When Cs2LiCr3F12 (R-3m, #166) is calculated with r2SCAN+U, the band gap pressure coefficient is 33.9 meV/GPa, the calculated dE_g/d ln V is -1.67 eV, the calculated V(∂Eg^dir/∂V) is -1.67 eV, the normalized volume derivative of the magnetic moment, (V/M)(dM/dV) is 0.02 and the bulk modulus is 49.3 GPa.
We ran r2SCAN+U+rVV10 on MnAl2Br2Cl6 (C2/m) and found that its band gap pressure coefficient is -108 meV/GPa, its calculated dE_g/d ln V is 1.02 eV, its calculated V(∂Eg^dir/∂V) is 0.88 eV, its normalized volume derivative of the magnetic moment, (V/M)(dM/dV) is 0.01 and its bulk modulus is 9.4 GPa.